Computed values

* CaPuBr6 (#148): r2SCAN+rVV10 magnetization 0.18 T
* hexagonal WSe2(0001)/trigonal Ge2Sb2Te5(0001) heterojunction: r2SCAN+rVV10 with HSE06 band edges valence band offset (film relative to the substrate) -0.30 eV, conduction band offset (film relative to the substrate) 0.78 eV